Simulation summary

r²SCAN gives tetragonal Bi<sub>2</sub>EuO<sub>4</sub>Br (P4/mmm) (at 300 K) an a-axis phonon thermal conductivity κ<sub>ph</sub> of 10 W/m·K, a κ<sub>L</sub> along b of 10 W/m·K and a c-axis phonon thermal conductivity k<sub>ph</sub> of 1.7 W/m·K. r2SCAN+rVV10 gives tetragonal CuSbAs<sub>2</sub> (I-42d) (at 600 K) a phonon thermal conductivity of 4.6 W/m·K, an isotopically pure lattice thermal conductivity of 4.6 W/m·K, a lattice thermal conductivity of a polycrystal with 100 nm grains of 3.0 W/m·K, a lattice thermal diffusivity of 2.7 mm²/s, a constant-volume volumetric heat capacity ρc_v of 1.71 MJ/(m³ K) and a C<sub>v</sub>-weighted anharmonic phonon linewidth as % of frequency of 3.0. r2SCAN+rVV10 predicts that tetragonal Mn<sub>2</sub>GeSe<sub>4</sub> (I-42m) (at 300 K) has an a-axis phonon thermal conductivity κ<sub>ph</sub> of 2.8 W/m·K, a κ<sub>L</sub> along b of 2.8 W/m·K and a c-axis phonon thermal conductivity k<sub>ph</sub> of 5.2 W/m·K. r2SCAN+U predicts that triclinic NiMgP<sub>2</sub>O<sub>7</sub> (P-1) (at 600 K) has a phonon thermal conductivity of 3.1 W/m·K, an isotopically pure lattice thermal conductivity of 3.2 W/m·K, a lattice thermal conductivity of a polycrystal with 100 nm grains of 2.7 W/m·K, a lattice thermal diffusivity of 0.95 mm²/s, a constant-volume volumetric heat capacity ρc_v of 3.30 MJ/(m³ K) and a C<sub>v</sub>-weighted anharmonic phonon linewidth as % of frequency of 3.9. r2SCAN+rVV10 predicts that monoclinic NaC<sub>6</sub>O<sub>2</sub>Br<sub>4</sub> (P2<sub>1</sub>/c) (at 300 K) has a κ<sub>L</sub> along b of 1.3 W/m·K. r²SCAN gives tetragonal AlBaGeF (P4/nmm) (at 300 K) a phonon thermal conductivity of 5.9 W/m·K, an isotopically pure lattice thermal conductivity of 6.1 W/m·K, a lattice thermal conductivity of a polycrystal with 100 nm grains of 4.1 W/m·K, a lattice thermal diffusivity of 3.4 mm²/s, a constant-volume volumetric heat capacity ρc_v of 1.75 MJ/(m³ K) and a C<sub>v</sub>-weighted anharmonic phonon linewidth as % of frequency of 1.3. r²SCAN predicts that monoclinic Nb<sub>6</sub>C<sub>5</sub> (at 600 K) (remark: metallic, and in good metals electrons carry most of the heat; by r2SCAN, their part is 21 W/(m K) at 300 K; the lattice part leaves out scattering by electrons, so may be too high) has an a-axis phonon thermal conductivity κ<sub>ph</sub> of 23 W/m·K, a κ<sub>L</sub> along b of 20 W/m·K and a c-axis phonon thermal conductivity k<sub>ph</sub> of 24 W/m·K. r²SCAN gives perovskite SrHfS3 (Pnma) (at 300 K) a phonon thermal conductivity of 2.2 W/m·K, an isotopically pure lattice thermal conductivity of 2.2 W/m·K, a lattice thermal conductivity of a polycrystal with 100 nm grains of 1.6 W/m·K, a lattice thermal diffusivity of 1.3 mm²/s, a constant-volume volumetric heat capacity ρc_v of 1.65 MJ/(m³ K) and a C<sub>v</sub>-weighted anharmonic phonon linewidth as % of frequency of 2.9. r2SCAN+rVV10 gives As2Se3 (C2/m) (at 300 K) an a-axis phonon thermal conductivity κ<sub>ph</sub> of 0.65 W/m·K, a κ<sub>L</sub> along b of 2.4 W/m·K and a c-axis phonon thermal conductivity k<sub>ph</sub> of 0.99 W/m·K. In experiments on As2Se3 (phase not stated), the thermal conductivity is 1.4 W/(m K) (298 K). r²SCAN predicts that tetragonal Al<sub>4</sub>GaAgS<sub>8</sub> (P-42m) (at 600 K) has an a-axis phonon thermal conductivity κ<sub>ph</sub> of 2.3 W/m·K, a κ<sub>L</sub> along b of 2.3 W/m·K and a c-axis phonon thermal conductivity k<sub>ph</sub> of 0.47 W/m·K. r²SCAN gives MgPtTeO6 (P42nm) (at 300 K) an a-axis phonon thermal conductivity κ<sub>ph</sub> of 24 W/m·K, a κ<sub>L</sub> along b of 24 W/m·K and a c-axis phonon thermal conductivity k<sub>ph</sub> of 34 W/m·K. r²SCAN gives TaScCa₂O₆ (#11) (calculated at 300 K) a phonon thermal conductivity of 4.2 W/m·K, an isotopically pure lattice thermal conductivity of 4.2 W/m·K, a lattice thermal conductivity of a polycrystal with 100 nm grains of 3.3 W/m·K, a lattice thermal diffusivity of 1.6 mm²/s, a constant-volume volumetric heat capacity ρc_v of 2.67 MJ/(m³ K) and a C<sub>v</sub>-weighted anharmonic phonon linewidth as % of frequency of 2.3. r²SCAN predicts that Rb2SnSi3O9 (P63/m) (at 600 K) has an a-axis phonon thermal conductivity κ<sub>ph</sub> of 1.4 W/m·K, a κ<sub>L</sub> along b of 1.4 W/m·K and a c-axis phonon thermal conductivity k<sub>ph</sub> of 1.7 W/m·K. r2SCAN+U gives rhombohedral CoNi<sub>2</sub>TeO<sub>6</sub> (R3) (at 300 K) a phonon thermal conductivity of 11 W/m·K, an isotopically pure lattice thermal conductivity of 11 W/m·K, a lattice thermal conductivity of a polycrystal with 100 nm grains of 6.1 W/m·K, a lattice thermal diffusivity of 3.7 mm²/s, a constant-volume volumetric heat capacity ρc_v of 2.97 MJ/(m³ K) and a C<sub>v</sub>-weighted anharmonic phonon linewidth as % of frequency of 1.4. r2SCAN+rVV10 gives monoclinic ZrSeS<sub>2</sub> (P2<sub>1</sub>/m) (at 300 K) a phonon thermal conductivity of 11 W/m·K, an isotopically pure lattice thermal conductivity of 12 W/m·K, a lattice thermal conductivity of a polycrystal with 100 nm grains of 6.3 W/m·K, a lattice thermal diffusivity of 6.8 mm²/s, a constant-volume volumetric heat capacity ρc_v of 1.68 MJ/(m³ K) and a C<sub>v</sub>-weighted anharmonic phonon linewidth as % of frequency of 0.98. r²SCAN gives SrCuScSe2S (Cmcm) (at 600 K) a phonon thermal conductivity of 1.5 W/m·K, an isotopically pure lattice thermal conductivity of 1.5 W/m·K, a lattice thermal conductivity of a polycrystal with 100 nm grains of 1.3 W/m·K, a lattice thermal diffusivity of 0.80 mm²/s, a constant-volume volumetric heat capacity ρc_v of 1.89 MJ/(m³ K) and a C<sub>v</sub>-weighted anharmonic phonon linewidth as % of frequency of 5.8. r²SCAN predicts that tetragonal Pd<sub>4</sub>Ti<sub>2</sub>HfSb<sub>4</sub> (I-42m) (at 600 K) has a phonon thermal conductivity of 4.0 W/m·K, an isotopically pure lattice thermal conductivity of 4.0 W/m·K, a lattice thermal conductivity of a polycrystal with 100 nm grains of 2.5 W/m·K, a lattice thermal diffusivity of 2.1 mm²/s, a constant-volume volumetric heat capacity ρc_v of 1.89 MJ/(m³ K) and a C<sub>v</sub>-weighted anharmonic phonon linewidth as % of frequency of 1.3. r2SCAN+U predicts that monoclinic CrFeY<sub>2</sub>O<sub>6</sub> (P2<sub>1</sub>/c) (at 600 K) has an a-axis phonon thermal conductivity κ<sub>ph</sub> of 3.4 W/m·K, a κ<sub>L</sub> along b of 3.3 W/m·K and a c-axis phonon thermal conductivity k<sub>ph</sub> of 3.5 W/m·K. r²SCAN predicts that monoclinic PrSc<sub>3</sub>(BO<sub>3</sub>)<sub>4</sub> (praseodymium scandium borate) (C2/c) (at 600 K) has a phonon thermal conductivity of 2.0 W/m·K, an isotopically pure lattice thermal conductivity of 2.1 W/m·K, a lattice thermal conductivity of a polycrystal with 100 nm grains of 2.0 W/m·K, a lattice thermal diffusivity of 0.64 mm²/s, a constant-volume volumetric heat capacity ρc_v of 3.18 MJ/(m³ K) and a C<sub>v</sub>-weighted anharmonic phonon linewidth as % of frequency of 4.3. r²SCAN predicts that tetragonal GaPt<sub>2</sub>Ti<sub>2</sub>Sb (I-42d) (at 300 K) has a phonon thermal conductivity of 16 W/m·K, an isotopically pure lattice thermal conductivity of 16 W/m·K, a lattice thermal conductivity of a polycrystal with 100 nm grains of 6.7 W/m·K, a lattice thermal diffusivity of 7.6 mm²/s, a constant-volume volumetric heat capacity ρc_v of 2.07 MJ/(m³ K) and a C<sub>v</sub>-weighted anharmonic phonon linewidth as % of frequency of 0.46. r2SCAN+rVV10 predicts that CsDyS2 (P63/mmc) (at 600 K) has a phonon thermal conductivity of 1.9 W/m·K, an isotopically pure lattice thermal conductivity of 1.9 W/m·K, a lattice thermal conductivity of a polycrystal with 100 nm grains of 1.5 W/m·K, a lattice thermal diffusivity of 1.3 mm²/s, a constant-volume volumetric heat capacity ρc_v of 1.44 MJ/(m³ K) and a C<sub>v</sub>-weighted anharmonic phonon linewidth as % of frequency of 3.8. r2SCAN+rVV10 gives monoclinic TmO<sub>2</sub>H<sub>2</sub>Cl (P2<sub>1</sub>/m) (at 300 K) a phonon thermal conductivity of 5.5 W/m·K, an isotopically pure lattice thermal conductivity of 5.6 W/m·K, a lattice thermal conductivity of a polycrystal with 100 nm grains of 3.9 W/m·K, a lattice thermal diffusivity of 2.3 mm²/s and a constant-volume volumetric heat capacity ρc_v of 2.43 MJ/(m³ K). r2SCAN+rVV10 gives Ba4Te3Se (Cmmm) (at 600 K) a phonon thermal conductivity of 2.2 W/m·K, an isotopically pure lattice thermal conductivity of 2.2 W/m·K, a lattice thermal conductivity of a polycrystal with 100 nm grains of 1.7 W/m·K, a lattice thermal diffusivity of 2.2 mm²/s, a constant-volume volumetric heat capacity ρc_v of 1.00 MJ/(m³ K) and a C<sub>v</sub>-weighted anharmonic phonon linewidth as % of frequency of 3.2. r2SCAN+rVV10 predicts that monoclinic CdBa<sub>2</sub>Br<sub>6</sub> (P2<sub>1</sub>/c) (at 300 K) has an a-axis phonon thermal conductivity κ<sub>ph</sub> of 0.57 W/m·K, a κ<sub>L</sub> along b of 0.67 W/m·K and a c-axis phonon thermal conductivity k<sub>ph</sub> of 0.62 W/m·K. r²SCAN predicts that rhombohedral ZnCN<sub>2</sub> (zinc cyanamide) (R-3m) (at 300 K) has a phonon thermal conductivity of 5.0 W/m·K, an isotopically pure lattice thermal conductivity of 5.1 W/m·K, a lattice thermal conductivity of a polycrystal with 100 nm grains of 3.9 W/m·K, a lattice thermal diffusivity of 1.9 mm²/s, a constant-volume volumetric heat capacity ρc_v of 2.66 MJ/(m³ K) and a C<sub>v</sub>-weighted anharmonic phonon linewidth as % of frequency of 6.7. r2SCAN+U predicts that tetragonal FeScAs<sub>2</sub>O<sub>8</sub> (I-4m2) (at 600 K) has an a-axis phonon thermal conductivity κ<sub>ph</sub> of 2.1 W/m·K, a κ<sub>L</sub> along b of 2.1 W/m·K and a c-axis phonon thermal conductivity k<sub>ph</sub> of 2.3 W/m·K. r²SCAN gives trigonal PbAs<sub>2</sub>O<sub>6</sub> (P-31m) (at 600 K) an a-axis phonon thermal conductivity κ<sub>ph</sub> of 5.3 W/m·K, a κ<sub>L</sub> along b of 5.3 W/m·K and a c-axis phonon thermal conductivity k<sub>ph</sub> of 1.8 W/m·K. r2SCAN+U predicts that monoclinic Ni<sub>2</sub>Te<sub>3</sub>O<sub>8</sub> (C2/c) (at 300 K) has a phonon thermal conductivity of 3.7 W/m·K, an isotopically pure lattice thermal conductivity of 3.7 W/m·K, a lattice thermal conductivity of a polycrystal with 100 nm grains of 2.6 W/m·K, a lattice thermal diffusivity of 1.6 mm²/s, a constant-volume volumetric heat capacity ρc_v of 2.27 MJ/(m³ K) and a C<sub>v</sub>-weighted anharmonic phonon linewidth as % of frequency of 2.2. r2SCAN+rVV10 gives tetragonal SnGaAgSe<sub>4</sub> (I-4) (at 300 K) a phonon thermal conductivity of 2.1 W/m·K, an isotopically pure lattice thermal conductivity of 2.1 W/m·K, a lattice thermal conductivity of a polycrystal with 100 nm grains of 1.2 W/m·K, a lattice thermal diffusivity of 1.4 mm²/s, a constant-volume volumetric heat capacity ρc_v of 1.48 MJ/(m³ K) and a C<sub>v</sub>-weighted anharmonic phonon linewidth as % of frequency of 2.0. r2SCAN+rVV10 predicts that Ba3AlS4Br (Pnma) (at 600 K) has a phonon thermal conductivity of 0.54 W/m·K, an isotopically pure lattice thermal conductivity of 0.54 W/m·K, a lattice thermal conductivity of a polycrystal with 100 nm grains of 0.49 W/m·K, a lattice thermal diffusivity of 0.37 mm²/s, a constant-volume volumetric heat capacity ρc_v of 1.45 MJ/(m³ K) and a C<sub>v</sub>-weighted anharmonic phonon linewidth as % of frequency of 8.0. r²SCAN predicts that rhombohedral PdZnO<sub>3</sub> (R-3) (at 600 K) has an a-axis phonon thermal conductivity κ<sub>ph</sub> of 6.0 W/m·K, a κ<sub>L</sub> along b of 6.0 W/m·K and a c-axis phonon thermal conductivity k<sub>ph</sub> of 3.6 W/m·K.